DFT results

Compound & Symmetry & Theory & Remark & Result \\
\hline
Cu$_{6}$HfTaTe$_{7}$I & R3m, No. 160 & r2SCAN+rVV10 & - & volume of the conventional unit cell (hexagonal axes, 48 atoms) 1233 Å³ \\
dinickel germanide & P$\bar{3}$m1, No. 164 & r²SCAN & - & cell volume 35.34 Å³; number of formula units Z 1 \\
Mg$_{2}$HgZn$_{3}$ & P6$_{3}$/mmc, No. 194 & r²SCAN & - & unit cell volume (Z = 2) 208.9 Å³ \\
Cr$_{3}$Al & Fm$\bar{3}$m, No. 225 & r²SCAN & doubtful & unit-cell volume (Z = 4) 216.3 Å³ \\